Calculated properties

r2SCAN meta-GGA gives Cd31RuSe32 (P1, no. 1) a volume of the unit cell of 1466 Å³ and a number of atoms in the cell of 64.

GGA-PBEsol predicts that CsLiF2 (P4/mmm, no. 123) has a volume of the unit cell (4 atoms) of 83.63 Å³.

r2SCAN meta-GGA predicts that KAgIrF6 (P312, no. 149) has a volume of the unit cell of 158.8 Å³ and a number of atoms in the cell of 9.

GGA-PBEsol predicts that Sc4Cu3Ag3 (Amm2, no. 38) has a volume of the unit cell (20 atoms) of 340.7 Å³ and a volume per atom of 17.04 Å³.

SevenNet-0 (machine-learned potential) gives Lu2GaAlO6 (R3, no. 146) a volume of the unit cell (hexagonal axes) of 329.8 Å³ and a number of formula units Z of 3.

SevenNet-0 (machine-learned potential) gives KHS (R3m, no. 160) a volume of the unit cell (hexagonal axes, Z = 3) of 216.8 Å³.

vdW-DF2 predicts that YSc2InC (P4/mmm, no. 123) has a volume of the unit cell of 107.2 Å³ and a number of atoms in the cell of 5.

HSE06 hybrid DFT predicts that Cu5PtNi2 (I4/mmm, no. 139) has a volume of the unit cell of 191.6 Å³, a number of atoms in the cell of 16 and a volume per atom of 11.98 Å³.

GGA-PBEsol gives HfSnO4 (Cmmm) a volume of the unit cell (12 atoms) of 147.7 Å³ and a volume per atom of 12.31 Å³.

PBE+U predicts that SrLa2CoO5 (I4/mcm, no. 140) has a volume of the unit cell (Z = 4) of 544.3 Å³.

HSE06 hybrid DFT predicts that ZnGePSb (Cc, no. 9) has a volume of the unit cell of 383.9 Å³ and a number of atoms in the cell of 16.

GGA-PBE gives rutile SnO2 (P42/mnm, no. 136) a volume of the unit cell of 75.22 Å³, a number of atoms in the cell of 6 and a volume per atom of 12.54 Å³.

PET-OMat-S+D3(BJ) (machine-learned potential) gives CsAu (Pm-3m, no. 221) a volume of the unit cell of 76.48 Å³ and a number of formula units Z of 1.

GGA-PBEsol predicts that Cu2HgSiSeS2Te (Cm, no. 8) has a volume of the unit cell of 345.5 Å³ and a number of atoms in the cell of 16.

GGA-PBEsol predicts that Ti3Ag (Pm-3m, no. 221) has a volume of the unit cell of 65.78 Å³ and a number of atoms in the cell of 4.

vdW-DF2 gives AgI3 (R-3m, no. 166) a volume of the unit cell (hexagonal axes, 12 atoms) of 536.1 Å³.

MACE-MPA-0 (machine-learned potential) gives SnS (Pnma, no. 62) a volume of the unit cell (Z = 4) of 209.1 Å³.

r2SCAN meta-GGA gives YMgRu (P21/c, no. 14) a volume of the unit cell of 260.0 Å³, a number of atoms in the cell of 12 and a volume per atom of 21.67 Å³.

r2SCAN meta-GGA gives CsCl-type LaTl (Pm-3m, no. 221) a volume of the unit cell (Z = 1) of 62.92 Å³.

r2SCAN meta-GGA predicts that RbScC2O6 (R-3, no. 148) has a volume of the unit cell (hexagonal axes, Z = 3) of 407.1 Å³.

r2SCAN meta-GGA gives WNi2 (Cmcm) a volume of the unit cell (12 atoms) of 145.1 Å³.

PET-OMat-S (machine-learned potential) predicts that Fe2Ru9Pd (P4/mmm, no. 123) has a volume of the unit cell of 161.0 Å³, a number of atoms in the cell of 12 and a volume per atom of 13.42 Å³.

vdW-DF3-opt1 gives MgPt2Al (I4/mmm, no. 139) a volume of the unit cell (Z = 2) of 117.9 Å³.

r2SCAN meta-GGA gives Ba2Ge2Bi (C2/m) a volume of the unit cell of 671.0 Å³, a number of atoms in the cell of 20 and a volume per atom of 33.55 Å³.